Computed values

At the r2SCAN+rVV10 level, cubic TaRb2Br6 (Fm-3m, #225) shows a unit cell volume (36 atoms) of 1151 Å³. At the EAM (force field) level, cubic Cu2Pt (Fm-3m, #225) shows a unit cell volume (Z = 4) of 173.9 Å³. At the DFT (r2SCAN) level, MgPb2SnS4 (P2/m) shows a unit cell volume of 191.0 Å³ and a number of formula units Z of 1. According to DFT (PBEsol), NbSiC2 (P63mc) has a cell volume V of 97.44 Å³, a number of atoms in the cell of 8 and a volume per atom of 12.18 Å³. According to rVV10, monoclinic Sn4Se3S3 (P2/m, #10) has a unit-cell volume of 255.9 Å³ and a number of formula units Z of 1. According to PET-MAD-S 1.6 (machine-learned potential), Hf2ZrSnS8 (C2/m) has a cell volume (Z = 2) of 564.3 Å³. According to r2SCAN+rVV10, rhombohedral Tl3Sb2Te4I (R-3m, #166) has a cell volume (hexagonal axes, 30 atoms) of 1041 Å³. According to HISS+SOC, Rb2Ag2HfS4 (C222) has a volume of the unit cell of 507.4 Å³ and a number of atoms in the cell of 18.